DFT results

Formula	Space group	Method	Bulk elastic modulus [GPa]
Sr₃LaPd₈	R3m, #160	r2SCAN meta-GGA	95
Ca2PtScO6	P21/c	r2SCAN meta-GGA	168
Zr₅ZnSb₂	Pnma, #62	r2SCAN+rVV10	117
RuIr₇	Fm3̄m, #225	BLYP	291
Sr₄Rh₃C₅	C2/m, #12	DFT (PBEsol)	79
Y₂C₃N₆	C2/m, #12	DFT (PBEsol)	109
SrPdZn₃	Cmcm, #63	r2SCAN meta-GGA	63
Ba₂Pd₂Zn₃	C2/m, #12	r2SCAN meta-GGA	54
Sr₂HfZrO₆	Pm, #6	DFT (PBEsol)	73
ordered GaAs₀.₂Sb₀.₈	I4̄, #82	SevenNet-0+D3(BJ) (machine-learned potential)	50
K₄Cr₄Te₇Se	P3m1, #156	r2SCAN+rVV10	40
LuNi₂Ge₃	I4/mmm, #139	r2SCAN meta-GGA	126
Hf₂ZrTaW₄Si₄	Amm2, #38	PET-MAD-S 1.6 (machine-learned potential)	196
V6O13	C2/m	B3LYP	155
PrAgPb	P6₃mc, #186	r2SCAN meta-GGA	66
Hf₆GaP₂	P6̄2m, #189	r2SCAN meta-GGA	147